First-principles data

Task: estimate the r2SCAN+U result for CdInNpCl6 (P-31c).
Answer: magnetic moment at the Np site 3.71 Bohr magnetons

Q: What does r2SCAN+rVV10 give for CuHP2O6 (C2/c)?
A: The hull distance is 58 meV atom⁻¹, the cohesive energy (E_coh) is 4.87 eV/atom and the calculated density is 3.24 g cm⁻³.

Q: What does r2SCAN give for Cu2Mg11O13 (C2/m)?
A: The E_f is -2.60 eV/atom.

Task: estimate the PBEsol result for Sr3VN3 (Cmcm).
Answer: average electron effective mass 0.98 mₑ

Q: What does r2SCAN with spin–orbit coupling give for mobile holes (h⁺) in Y3AlO6 (yttrium aluminum oxide) (R-3)?
A: The thermopower S with 1e+18 carriers/cm³ at 600 K is 772 μV K⁻¹, the thermopower S with 1e+19 carriers/cm³ at 600 K is 574 μV K⁻¹, the thermopower S with 1e+20 carriers/cm³ at 600 K is 376 μV K⁻¹ and the thermopower S with 1e+21 carriers/cm³ at 600 K is 182 μV K⁻¹.

Task: estimate the r2SCAN+D3(BJ) result for a neutral La-on-Ca antisite defect (LaCa) in intermetallic CaLa2Zn (P4/mmm) (32-site supercell, all Δμ = 0 relative to the elemental phases).
Answer: defect formation energy 0.14 eV

Q: What does r2SCAN give for InSi6 (indium silicide) (P-3m1)?
A: The average volume per atom is 21.3 Å^3/atom.

Q: What does r2SCAN give for Ga2GeO4 (Ama2)?
A: The computed E_g of the non-polar reference phase is 3.58 eV.